Computed values

Task: estimate the r2SCAN+U+rVV10 result for ilmenite-type NaMnCl₃.
Answer: volume of the unit cell (hexagonal axes) 686.7 Å³ and number of formula units Z 6

Task: estimate the LDA result for MgCdZn2Te4 (space group Amm2).
Answer: volume of the unit cell 485.0 Å³ and number of atoms in the cell 16

Task: estimate the HSE06 result for KBiSe₂ (space group R3m, rhombohedral).
Answer: volume of the unit cell (hexagonal axes, Z = 3) 369.2 Å³ and volume per atom 30.77 Å³

Task: estimate the BEEF-vdW result for monoclinic ZrO₂.
Answer: volume of the unit cell (12 atoms) 145.6 Å³ and volume per atom 12.13 Å³

Task: estimate the r2SCAN result for TcMn₂ (space group Cmcm, orthorhombic).
Answer: volume of the unit cell 167.9 Å³ and number of formula units Z 4

Q: What does PBE give for Zr3Cu4Ge4 (space group Immm)?
A: The volume of the unit cell is 352.9 Å³, the number of atoms in the cell is 22 and the volume per atom is 16.04 Å³.

Q: What does r2SCAN give for AgCdAlTe₃ (space group Cm, monoclinic)?
A: The volume of the unit cell is 387.1 Å³ and the number of atoms in the cell is 12.

Q: What does r2SCAN give for Ra₄AuHg₂Tl (space group R3̄m, rhombohedral)?
A: The volume of the unit cell (hexagonal axes) is 929.0 Å³ and the number of atoms in the cell is 24.

Task: estimate the HSE12s result for Mn₂N (space group P6₃/mmc, hexagonal).
Answer: volume of the unit cell (Z = 2) 52.39 Å³

Q: What does r2SCAN give for ZrZnGa₂ (space group P4/mmm, tetragonal)?
A: The volume of the unit cell is 66.09 Å³ and the number of formula units Z is 1.

Task: estimate the r2SCAN result for AgAl (space group I4₁/amd, tetragonal).
Answer: volume of the unit cell (8 atoms) 131.7 Å³

Q: What does PET-OMat-S (machine-learned potential) give for Mg₃ZnSn₂Ge₂N₈ (space group P1, triclinic)?
A: The volume of the unit cell (16 atoms) is 209.6 Å³ and the volume per atom is 13.10 Å³.

Task: estimate the PET-OMAD-S (machine-learned potential) result for Zn3SeTe2 (space group P-3m1).
Answer: volume of the unit cell 127.1 Å³, number of atoms in the cell 6 and volume per atom 21.19 Å³

Task: estimate the PBE result for YTa₃Os₂B₄ (space group Pmmm, orthorhombic).
Answer: volume of the unit cell 129.1 Å³ and number of formula units Z 1

Q: What does r2SCAN give for La₂ThAl₃ (space group P6₃/mmc, hexagonal)?
A: The volume of the unit cell is 323.6 Å³ and the number of atoms in the cell is 12.

Task: estimate the PBE result for Nd3Tl5 (space group Cmcm).
Answer: volume of the unit cell (Z = 4) 932.5 Å³ and volume per atom 29.14 Å³